| formula | symmetry | case | theory | result |
|---|---|---|---|---|
| Hf3Si4C7 | R3m | on the lattice of Ti3Si4C7 | r2SCAN | theoretical smallest direct gap 1.183 eV |
| orthorhombic Ag2SO4 | - | - | r2SCAN | bulk over shear modulus 6.32; longitudinal sound speed 3.92 km/s; transverse sound speed 1.42 km/s; mean sound speed 1.61 km/s; Debye temperature 201 K; minimum lattice thermal conductivity 0.66 W/(m K) |
| Ca5Zn2Sn | I4/mcm | - | r2SCAN | theoretical band gap with spin-orbit coupling 0.00 eV |
| AgCl3 | R-3m, #166 | - | GW (G₀W₀@HSE06) | theoretical band gap 2.8 eV |